Q: What does HSE06 hybrid DFT give for the N 1s core level of Zr3AlN (Cmcm)?
A: The core-level binding energy referenced to the Fermi level is 396.60 eV.

Task: estimate the r2SCAN meta-GGA result for the Co 2p XPS peak of cobalt monoboride (CoB) (Pnma, No. 62) (reference: CoTe2, in space group 164).
Answer: core-level binding energy referenced to the Fermi level 778.53 eV, BE shift 0.47 eV, core-level binding energy shift due to initial-state effects 0.55 eV and screening correction to the initial-state core-level shift -0.08 eV

Task: estimate the r2SCAN meta-GGA result for the Ta 4f XPS peak of TaMn₂ Laves phase (reference: tantalum, in space group 229).
Answer: core-level binding energy referenced to the Fermi level 22.38 eV, BE shift 0.78 eV, core-level binding energy shift due to initial-state effects 0.81 eV and screening correction to the initial-state core-level shift -0.03 eV

Q: What does r2SCAN meta-GGA give for the Nb 3d core level of Nb2Al (P42/mnm) (reference: niobium, in space group 229)?
A: The core-level binding energy referenced to the Fermi level is 202.63 eV, the BE shift is 0.33 eV, the core-level binding energy shift due to initial-state effects is 0.33 eV and the screening correction to the initial-state core-level shift is 0.00 eV.

Q: What does r2SCAN meta-GGA give for the W 4f core level of TiW3N4 (Pm-3m) (reference: tungsten, in space group 229)?
A: The core-level binding energy referenced to the Fermi level is 32.36 eV, the BE shift is 0.96 eV, the core-level binding energy shift due to initial-state effects is 1.54 eV and the screening correction to the initial-state core-level shift is -0.58 eV.

Q: What does r2SCAN meta-GGA give for the Cr 2p XPS peak of Cr₃Ge (Pm3̄n, No. 223) (reference: chromium, in space group 229)?
A: The core-level binding energy referenced to the Fermi level is 573.64 eV, the BE shift is -0.62 eV, the core-level binding energy shift due to initial-state effects is -0.51 eV and the screening correction to the initial-state core-level shift is -0.10 eV.